{"formula": "Cd1 Cl6 Pa1", "sg": "R3̄", "xc": "r²SCAN+rVV10", "mean Bader effective charge QB of Cd [e]": 1.26, "mean Bader effective charge QB of Pa [e]": 2.51, "mean Bader effective charge QB of Cl [e]": -0.63}
{"formula": "P2 S3 Sc6 Sn1", "sg": "C2/m", "xc": "r2SCAN", "mean Bader effective charge QB of Sc [e]": 1.65, "mean Bader effective charge QB of Sn [e]": -1.54, "mean Bader effective charge QB of P [e]": -1.88, "mean Bader effective charge QB of S [e]": -1.52}
{"formula": "F2 Fe2 O1 Ra2 Se2", "sg": "I4/mmm", "xc": "r2SCAN", "mean Bader effective charge QB of Ra [e]": 1.62, "mean Bader effective charge QB of Fe [e]": 1.15, "mean Bader effective charge QB of O [e]": -1.35, "mean Bader effective charge QB of Se [e]": -1.22, "mean Bader effective charge QB of F [e]": -0.87}
{"formula": "Bi2 In1 Pd3", "sg": "Cmcm", "xc": "r2SCAN", "mean Bader effective charge QB of Pd [e]": -0.49, "mean Bader effective charge QB of In [e]": 0.66, "mean Bader effective charge QB of Bi [e]": 0.41}
{"formula": "Ba2BiSbO6", "sg": "Fm-3m", "xc": "r2SCAN", "mean Bader effective charge QB of Ba [e]": 1.60, "mean Bader effective charge QB of Bi [e]": 2.02, "mean Bader effective charge QB of Sb [e]": 3.01, "mean Bader effective charge QB of O [e]": -1.37}
{"formula": "Au1 Hf2 N1", "sg": "Cmcm", "xc": "r2SCAN", "mean Bader effective charge QB of Hf [e]": 1.68, "mean Bader effective charge QB of Au [e]": -1.33, "mean Bader effective charge QB of N [e]": -2.02}
{"formula": "TiPS", "sg": "Immm", "xc": "r2SCAN", "mean Bader effective charge QB of Ti [e]": 1.67, "mean Bader effective charge QB of P [e]": -0.73, "mean Bader effective charge QB of S [e]": -0.94}
{"formula": "In9 Mg1 Sc2", "sg": "P4/mmm", "xc": "r2SCAN", "mean Bader effective charge QB of Sc [e]": 1.38, "mean Bader effective charge QB of Mg [e]": 1.51, "mean Bader effective charge QB of In [e]": -0.47}